Ir1 Mn1 O4 (I41md), temperature: 300 by HSE -> four-phonon scattering fraction for heat-carrying phonons at 300 K (BTE, HSE06) 2.0 %, κ-weighted median phonon MFP (HSE06, BTE, 300 K) 184.6 nm